First-principles data

r²SCAN+rVV10 run on Pb₃GeBr₈ (R3̄m, rhombohedral) finished: average electron effective mass = 0.55 m₀
DFT-LDA run on ordered PbS₀.₂Se₀.₈ (I4/m, tetragonal) (remark: doubtful: the gap is so narrow that the bands may be inverted) finished: average electron effective mass = 0.11 m₀
r²SCAN+rVV10 run on Tl₂YAcSe₄ (P2/m, monoclinic) finished: average electron effective mass = 0.93 m₀
HSE06 hybrid DFT run on B₅SbAs₄ (R3m, rhombohedral) finished: average electron effective mass = 0.29 m₀
r²SCAN+rVV10 run on CsBBr₃ (Pnnm, orthorhombic) finished: average electron effective mass = 0.58 m₀
r2SCAN meta-GGA run on Na₆AsPS₈ (Pm, monoclinic), +1% uniaxial strain along [001] (remark: doubtful) finished: average electron effective mass = 2.03 m₀
r²SCAN+D3(BJ) run on C₁₄H₂₄Ge₂ (C2/m, monoclinic) (remark: doubtful) finished: average electron effective mass = 2.31 m₀
r²SCAN+rVV10 run on Ca₃CdCl₈ (R3̄m, rhombohedral) finished: average electron effective mass = 0.53 m₀